According to PET-OMat-S (machine-learned potential), PtCuAl2 (P4/mmm) has a volume of 14.0 Å³/atom.
Experiment gives ScSi (Cmcm) a density of 3.36 g/cm³ (CrB type). At the r2SCAN level, CrB-type scandium monosilicide shows a density of 3.35 g/cm³, a cohesive energy of 5.22 eV/atom and a states at Fermi level of 0.49 per eV per atom.
At the HSE06 level, a 2D slab of MnBi2Se4 shows a largest spin moment on one atom of 4.504 μB.
At the r2SCAN+rVV10 level, MgCd(OH)4 (P-3m1) shows a holes' distance to the next band at their edge of 0.00 eV, an electrons' least distance to the next band, among the states near their edge of 2.21 eV, a holes' least distance to the next band, among the states near their edge of 0.00 eV and a mean hole mass within the layers of 2.20 mₑ.
According to MACE-MPA-0 (machine-learned potential), Ti2HfCN2 (I4/mmm) (remark: without LO-TO splitting) has a highest zone-center phonon of 565 cm-1.
At the r2SCAN level, SrCu2Al (R-3m) shows a width of the hyperbolic range of photon energy of 0.15 eV, a chroma C* of 9, a lightness L* of 83, a redness a* of -5, a yellowness b* of 8 and a least plasma energy over polarisations of 2.80 eV.
At the PBEsol+U+V level, FeB2O4 (C2) (element: Fe) shows a mean U by linear response of 6.82 eV, a mean V to the ligands by linear response of 0.54 eV and a d share of the valence-band top by PBEsol+U+V of 36 %.
According to VASP (PBEsol), a 4H-SiC sample with 10^16.1 beryllium impurity atoms per cubic centimeter, grown at an anion share of 1 and a temperature of 2000 °C has an acceptor level of 0.293 eV.
At the r2SCAN level, lutetium tantalate (P21) (remark: without LO-TO splitting) shows a highest zone-center phonon of 800 cm-1.
At the rSCAN level, PbGeSi14 (P-4m2) (remark: doubtful: the gap is so narrow that the bands may be inverted) shows an electron effective mass of 0.20 m_e.
At the r2SCAN+rVV10, with faces that PET-OMat relaxed and DFT didn't level, β-lithium phosphate (Pmn21) shows a formation energy of a 5 nm particle, from slabs that a learned potential alone relaxed of -2.573 eV per atom.
According to r2SCAN, SrNiH3 (Pm-3m) has a magnetic moment of 0.00 μB/atom.
According to PBEsol, fluorite-type PtGa2 (Fm-3m) (-1% biaxial strain in the (110) plane) has a density of states within about 0.2 eV of the Fermi level of 0.373 states/eV per atom, a mean Fermi velocity of 10.63 10⁵ m/s, a Drude plasma energy (mean over directions) of 8.311 eV, a resistivity times mean free path, ρλ (mean over directions) of 8.035 10⁻¹⁶ Ω m² and a mean in-plane stress, positive in tension of -1.558 GPa.
According to SCAN, antifluorite magnesium stannide has a lowest optical phonon at the zone centre (negative if imaginary) of 190.2 cm⁻¹.
Measurements on BaMoO4 (tetragonal, I41/a) at ambient pressure find a = 5.572, c = 12.8 Å (ball-milled 5 h at 500 rpm, 24 nm crystallites, powder XRD). At the PBEsol level, scheelite-type BaMoO4 (I41/a) (at 12 GPa) (remark: doubtful) shows a lattice constant c of 11.68 Å.
According to r2SCAN, UNi4B2 (P42/mnm) has a magnetic moment of 0.24 μB/atom.
According to r2SCAN+rVV10, NaPaN2 (R-3m) has a density of 7.63 g/cm³, an energy above competing phases of -117 meV/atom and a cohesive energy of 5.86 eV/atom.
At the r2SCAN level, Li2NbSbO6 (R3) shows a computed least direct gap of 3.66 eV.
At the r2SCAN+rVV10 level, HgGeF6 (R-3) shows an energy above competing phases of -100 meV/atom.
At the r2SCAN+rVV10 level, BaAs (Fm-3m) shows a volume of 37.5 Å³/atom.
According to r2SCAN, Zr3Fe8Sn (P-4m2) has a formation energy of -0.19 eV/atom.
At the r2SCAN+rVV10 level, Li4CuCl5 (P63mc) shows a density of 2.26 g/cm³, an energy above competing phases of 30 meV/atom and a cohesive energy of 3.51 eV/atom.
As measured, LuBO3 (phase not stated) has a density of 6.9 g/cm³. At the r2SCAN+rVV10 level, calcite LuBO3 (R-3c) shows a density of 6.96 g/cm³, an energy above competing phases of 21 meV/atom and a cohesive energy of 7.25 eV/atom.
At the r2SCAN level, TaNbMo (P3m1) shows a lowest optical phonon at the zone centre (negative if imaginary) of 138.7 cm⁻¹.